DFT results

| Crystal | Space group | System | Functional | Remark | Result |
|---|---|---|---|---|---|
| Sc-Hf-Zr compound ScHf₂Zr₄ | #166 | - | r²SCAN | - | density of states at the Fermi energy 0.89 per eV per atom |
| Sr-In-Sn compound Sr₄InSn₃ | #25 | - | r²SCAN | - | tin 5p occupation number per atom 3.6; Sn 5p-band center vs. EF (occupied states) -1.91 eV |
| columbite-type zinc metavanadate | - | F incorporated on the O sublattice, 8d (0.25, 0.36, 0.4), at the defect's most favourable chemical potentials | r2SCAN with HSE06 band edges | further charges may be stable | defect formation energy ΔHD,q (q = +1, EF = EV) -2.33 eV; defect formation energy ΔHD,q (q = 0, EF = EV) 0.45 eV |
| BaTe₂ (barium ditelluride) | #140 | Br incorporated on the Te sublattice | r2SCAN+rVV10 with HSE06 band edges | - | 0–0 transition energy for electron capture starting from charge state 0 0.85 eV; dFC (electron capture, initial charge state 0) 0.37 eV; mean energy of the phonons coupled to electron capture by a center of charge 0 12 meV; lower-bound estimate of the Huang–Rhys parameter S for electron trapping in charge state 0 29.8; classical activation energy for non-radiative electron capture by a centre of charge 0 0.16 eV; emission maximum assuming radiative electron capture by a center of charge 0 0.48 eV |
| InₓGa₁₋ₓSb (x = 0.625)–InₓAl₁₋ₓSb (x = 0.875) heterointerface, pseudomorphic on InAs₀.₂₅Sb₀.₇₅(001) | - | - | HSE06 + spin-orbit coupling | a layer has next to no gap | conduction-band offset (In₀.₈₇₅Al₀.₁₂₅Sb minus In₀.₆₂₅Ga₀.₃₇₅Sb) 0.232 eV; valence-band offset (In₀.₆₂₅Ga₀.₃₇₅Sb minus In₀.₈₇₅Al₀.₁₂₅Sb) 0.050 eV; computed band gap Eg of In₀.₆₂₅Ga₀.₃₇₅Sb 0.042 eV; computed band gap Eg of In₀.₈₇₅Al₀.₁₂₅Sb 0.323 eV |
| Sn₂Ag₃Ge₃P₆ | #217 | holes | r2SCAN + spin-orbit coupling | The undoped crystal's own electrons and holes change the coefficient by 10 μV/K or more up to 10¹⁸ per cm³ at 300 K, up to 10²⁰ at 600 K and up to 10²⁰ at 900 K, and the second set's often at heavier doping and lower temperature too. Those values, of which some even have their sign reversed, hang on the gap, and on giving electrons and holes the same relaxation time. r2SCAN usually makes a gap too narrow. HSE06 gives these bands a gap of 0.49 eV | max. power factor/τ (T = 300 K) 23 ×10¹⁰ W/(m K² s); max. power factor/τ (T = 600 K) 33 ×10¹⁰ W/(m K² s); max. power factor/τ (T = 900 K) 34 ×10¹⁰ W/(m K² s) |
| crystalline Nb₃TaC₄ in contact with amorphous HfO₂, with 7 interfacial O atoms per nm² | - | - | r2SCAN with HSE06 band edges | a learned potential made the glass; doubtful | ΦBp 3.802 eV |
| Y-Zr-Ga compound YZr₂Ga | #63 | - | r²SCAN | - | lightness in the CIE L*a*b* color space 75; color coordinate a* 7; b* (CIELAB color) -2; C* value in CIELAB color space 7 |
| CsAg3SeS | P3m1 | - | r²SCAN | - | r2SCAN-calculated gap in the absence of spin-orbit effects 2.18 eV |
| yttrium germanide Y₅Ge₃ | #193 | - | r²SCAN | - | free-carrier plasma frequency 1.64 eV; square root of the mean-square Fermi velocity 2.24 ×10⁵ m/s; electrical resistivity times electron MFP 44.0 ×10⁻¹⁶ Ω m²; lowest free-carrier plasma energy 1.56 eV; Drude plasma energy (maximum over directions) 1.77 eV; product of resistivity and electron mean free path along the most favourable axis 32.8 ×10⁻¹⁶ Ω m² |
| Pb₄MgSSe₄ | #160 | - | HSE | - | computed VBM–CBM gap 1.3 eV |
| C₆H₁₂N₂O₈S₃Zn | #4 | - | r2SCAN+rVV10 shifted to the HSE06 gap | - | static index of refraction (electronic only) 1.80; high-frequency dielectric constant 3.25; refractive index at a wavelength of 589 nm 1.84; Δn (long-wavelength limit) 0.230; double refraction for 589 nm light 0.267; Abbe number 24 |
| manganese platinum fluoride MnPtF₆ | #148 | - | GW (G0W0 from r2SCAN) | - | computed VBM–CBM gap 3.6 eV |
| Zr-Ni compound Zr₄Ni | #87 | - | r²SCAN | doubtful: the cells may differ in a second way, such as a distortion that only some of them made, so their differences needn't come from the stated change | avg. distance from Ni to its 8 NNs 2.791 Å |
| Mg-Fe-Rh compound MgFe₃Rh₄ | #166 | - | r²SCAN | - | single-crystal elastic constant C11 337 GPa; single-crystal elastic constant C12 124 GPa; single-crystal elastic constant C13 112 GPa; single-crystal elastic constant C33 343 GPa; single-crystal elastic constant C44 93.8 GPa; single-crystal elastic constant C14 -12.1 GPa |
| Ca-Ni compound Ca₅Ni₄ | #12 | - | r²SCAN | - | spectral position of the reflectivity minimum 540 nm; reflectivity at the dip 50 % |